Calculated properties

- α-O2Te, biaxial ε∥ = +3%, (001) plane: HSE06 hybrid DFT (remark: doubtful: two programs disagree under PBEsol) refractive index n (λ = 193 nm) 1.865, optical constant k at λ = 193 nm 1.240; vs observed: unstrained O2Te (paratellurite, P41212): refractive index 2.41 (single crystal)